The C_{N}–V_{Al} center in wurtzite AlN was studied in PBE0 (remark: C_N–v_Al can rearrange into a lower defect), where its transition level above valence band (-2/-3) equals 3.54 eV.
Within HSE, the Na_{Ba} defect in baryte (BaSO₄) (remark: further charges may be stable) is found to have a transition level above valence band (0/-1) of 0.66 eV and a transition level below conduction band (0/-1) of 7.46 eV.